Computed values

hexagonal GaCa₆N₅ (#193), (101̄2) slab, Ca-terminated, with N, Ca and CaN beneath, from the bulk band edges by HSE06 => surface electron affinity 1.61 eV